Simulation summary

Compound & Symmetry & Theory & Interband contribution to ε$_2$ at 3 eV & Interband contribution to ε$_2$ at 5 eV \\
\hline
La3Pt4As4 & Immm & DFT (r2SCAN) & 12 & 8.8 \\
La3ZrP5 & P63/mcm & DFT (r2SCAN) & 13 & 11 \\